rhombohedral LuOF in R-3m by PET-OMat-S (machine-learned potential) -> volume of the unit cell (hexagonal axes) 222.3 Å³, number of atoms in the cell 18, volume per atom 12.35 Å³
tetragonal Mg3PtPd2 in P4/mmm by GGA-PBEsol -> unit cell volume (Z = 1) 92.58 Å³
trigonal TlGa3Al2As6 in P3m1 by HSE -> unit cell volume 287.8 Å³, number of atoms in the cell 12, volume per atom 23.99 Å³
La5CoSn in P4/mmm by SevenNet-l3i5 (machine-learned potential) -> cell volume (7 atoms) 210.6 Å³, volume per atom 30.09 Å³
orthorhombic Ca2Pd3 in Cmce by PET-OMat-S (machine-learned potential) -> unit cell volume 434.1 Å³, number of formula units Z 4, volume per atom 21.70 Å³
rhombohedral CsLaCl4 in R-3m by rSCAN -> unit-cell volume (hexagonal axes) 605.9 Å³, number of formula units Z 3
rhombohedral InGeTe3 in R-3 by MACE-MPA-0+D3(BJ) (machine-learned potential) -> unit cell volume (hexagonal axes) 913.0 Å³, number of formula units Z 6, volume per atom 30.43 Å³
orthorhombic Hf2GeTe2 in Pnma by r2SCAN+D4 -> unit cell volume (20 atoms) 475.0 Å³
Pa3Te in Pm-3m by GGA-PBE -> unit cell volume 96.20 Å³, number of atoms in the cell 4, volume per atom 24.05 Å³
rhombohedral Ba12MgIn7 in R-3 by r²SCAN -> cell volume V (hexagonal axes, 60 atoms) 2887 Å³, volume per atom 48.11 Å³
hexagonal InCuGa2O4 in P-6m2 by GGA-PBEsol -> unit-cell volume (Z = 1) 94.14 Å³, volume per atom 11.77 Å³
tetragonal HfZrTaO6 in I4mm by r²SCAN -> volume of the unit cell (18 atoms) 191.4 Å³
CeCoRuAs2 in Cmme by r²SCAN -> cell volume V (Z = 4) 348.6 Å³, volume per atom 17.43 Å³
tetragonal Ag2Cu2TiTe4 in I-42m by r2SCAN+rVV10 -> unit-cell volume (Z = 2) 469.0 Å³
elpasolite Rb2NaAlF6 in Fm-3m by SevenNet-l3i5+D3(BJ) (machine-learned potential) -> unit-cell volume 581.1 Å³, number of atoms in the cell 40
Rh8In in I4/mmm by r²SCAN -> volume of the unit cell 259.4 Å³, number of atoms in the cell 18